GdCu in Pm-3m | r²SCAN | 5d orbital population per Gd atom (occupied states) 2.3 | occupied Gd 5d band center relative to the Fermi level -2.02 eV | 4f orbital population per Gd atom (occupied states) 7.0 | occupied Gd 4f band center relative to the Fermi level -5.46 eV | 3d orbital population per Cu atom (occupied states) 9.7 | occupied Cu 3d band center relative to the Fermi level -3.10 eV
MnCu₁₄Au in Amm2, orthorhombic | r²SCAN | 3d orbital population per Mn atom (occupied states) 5.6 | occupied Mn 3d band center relative to the Fermi level -3.46 eV | 3d orbital population per Cu atom (occupied states) 9.8 | occupied Cu 3d band center relative to the Fermi level -2.99 eV | 5d orbital population per Au atom (occupied states) 9.7 | occupied Au 5d band center relative to the Fermi level -5.71 eV
Pd₃Se₄ in Fd3̄m, cubic | r²SCAN | 4d orbital population per Pd atom (occupied states) 8.9 | occupied Pd 4d band center relative to the Fermi level -3.66 eV | 4p orbital population per Se atom (occupied states) 4.3 | occupied Se 4p band center relative to the Fermi level -3.91 eV
Ca₂MgMoN₄ in Pmn2₁, orthorhombic | r²SCAN | 4d orbital population per Mo atom (occupied states) 3.8 | Mo 4d-band center vs. VBM (occupied states) -3.30 eV | 2p orbital population per N atom (occupied states) 4.5 | N 2p-band center vs. VBM (occupied states) -1.78 eV